When orthorhombic AsGaGe$_{8}$ in Imm2 is calculated with HSE, the volume of the unit cell is 460.8 Å³, the number of atoms in the cell is 20 and the volume per atom is 23.04 Å³.

When tetragonal AsPbTi$_{2}$Zr$_{2}$ in I4mm is calculated with HSE, the volume of the unit cell is 232.9 Å³ and the number of formula units Z is 2.